Computed values

BiMoO$_4$ (P$\bar{1}$, triclinic) by r²SCAN => net moment per formula unit 0.00 μB
BiCo$_8$O$_4$(PO$_4$)$_3$F$_4$ (P1, triclinic) by r²SCAN+U => net moment per formula unit 0.00 μB